Br₃ClU in #12 by r2SCAN+rVV10 => cell volume V 659.4 Å³, number of formula units Z 4
Ba2LaSbO6 in R-3 by DFT-PBEsol => unit cell volume (hexagonal axes) 476.9 Å³, number of atoms in the cell 30, volume per atom 15.90 Å³
InNi₂Th₂ in #127 by DFT-PBEsol => cell volume 208.7 Å³, number of formula units Z 2, volume per atom 20.87 Å³
YNb6Sn6 in P6/mmm by DFT-r2SCAN => volume of the conventional unit cell (Z = 1) 278.1 Å³
B₂C₂Mg in #60 by DFT-r2SCAN => unit-cell volume (Z = 4) 189.4 Å³
AuIn in R-3m by r2SCAN+rVV10 (remark: doubtful: it relaxed to a cell whose proportions differ from the given one's by over 8%) => conventional cell volume (hexagonal axes, Z = 3) 133.1 Å³
CsHKSb in #156 by DFT (LDA) => cell volume V 130.4 Å³, number of atoms in the cell 4
Ta2WCo in Fm-3m by DFT-r2SCAN => unit cell volume 252.1 Å³, number of atoms in the cell 16, volume per atom 15.76 Å³
Cl₆Rb₂W in #225 by PET-MAD-S 1.6 (machine-learned potential) => unit cell volume 972.9 Å³, number of formula units Z 4
KIrAs in P4/nmm by optB86b-vdW => conventional cell volume 164.6 Å³, number of atoms in the cell 6
Cd2FePO6 in Cmc21 by PBE+U => unit cell volume (40 atoms) 519.2 Å³, volume per atom 12.98 Å³
GdNi8As2P3 in Pmmn by PBE+U => conventional cell volume (Z = 2) 371.8 Å³